Simulation summary

crystal  symmetry  theory  result
Ru₂InPb₃  #69  GAM  volume of the conventional unit cell (24 atoms) 603.7 Å³
Ni6Al5Si  Cmmm  DFT-HSE06  volume of the conventional unit cell (Z = 2) 278.0 Å³; volume per atom 11.58 Å³
MgPd₂In₃  #191  DFT-r2SCAN  volume of the conventional unit cell 127.3 Å³; number of formula units Z 1
Y4Co2NiGa  Pmm2  DFT-PBEsol  volume of the conventional unit cell (8 atoms) 160.4 Å³
Mg₂Cd₂Se₂TeS  #1  DFT (LDA)  volume of the conventional unit cell 214.5 Å³; number of formula units Z 1; volume per atom 26.81 Å³
Rh₂CuAl₄  #139  r2SCAN+rVV10  volume of the conventional unit cell 197.1 Å³; number of atoms in the cell 14
DyHg₂  #191  DFT-r2SCAN  volume of the conventional unit cell (3 atoms) 70.77 Å³
TaV₄Mo  #65  HISS  volume of the conventional unit cell (Z = 2) 170.9 Å³; volume per atom 14.24 Å³
Ge₃ScGaTe₆  #160  rVV10  volume of the conventional unit cell (hexagonal axes) 976.5 Å³; number of atoms in the cell 33
MgPt2  Fd-3m  DFT-r2SCAN  volume of the conventional unit cell (24 atoms) 413.2 Å³
TaGa  P4/mmm  DFT-PBE  volume of the conventional unit cell (2 atoms) 33.38 Å³
Ag₈Hg₁₆In₇RuSe₃₂  #1  r2SCAN+rVV10  volume of the conventional unit cell 1785 Å³; number of atoms in the cell 64; volume per atom 27.89 Å³
zinc-blende gallium bismuthide  -  PET-OMAD-S (machine-learned potential)  volume of the conventional unit cell (Z = 4) 253.1 Å³
AgIn₂AsSe₂  #119  TPSS  volume of the conventional unit cell 347.7 Å³; number of atoms in the cell 12; volume per atom 28.97 Å³
Ga2Al4N3As3  P3m1  DFT-r2SCAN  volume of the conventional unit cell 194.6 Å³; number of atoms in the cell 12; volume per atom 16.21 Å³
Hg₂I₃Br  #8  r2SCAN+rVV10  volume of the conventional unit cell 449.6 Å³; number of formula units Z 2
Pb4Si4Ge5C3  Imm2  DFT-r2SCAN  volume of the conventional unit cell 684.1 Å³; number of atoms in the cell 32
YGa3  P63/mmc  DFT-r2SCAN  volume of the conventional unit cell 153.4 Å³; number of formula units Z 2
V₃Nb₂  #166  DFT-r2SCAN  volume of the conventional unit cell (hexagonal axes, 15 atoms) 228.6 Å³
delafossite CuAlO2  R-3m  PET-MAD-S 1.6 (machine-learned potential)  volume of the conventional unit cell (hexagonal axes) 119.0 Å³; number of formula units Z 3
SrGeBr  R-3m  r2SCAN+rVV10  volume of the conventional unit cell (hexagonal axes) 540.8 Å³; number of atoms in the cell 18
ZnBe₂F₆  #15  DFT-r2SCAN  volume of the conventional unit cell (36 atoms) 398.9 Å³; volume per atom 11.08 Å³
GaAl₃P₄  #215  DFT-PBEsol  volume of the conventional unit cell 163.1 Å³; number of formula units Z 1
Re₂Ti₂S₃Te₅  #156  optB88-vdW  volume of the conventional unit cell 291.2 Å³; number of atoms in the cell 12